Computed values

r²SCAN predicts that Fe₂Pd₂Pt (space group Immm, #71) has a net moment of 1.51 μB per atom.